{"compound": "Ti3Zn2Si", "space_group": "P4/mmm", "method": "PBEsol", "resistivity ρ at 300 K [uOhm cm]": 30.1}
{"compound": "TiMo2Ru", "space_group": "I4/mmm", "method": "PBEsol", "resistivity ρ at 300 K [uOhm cm]": 19.4}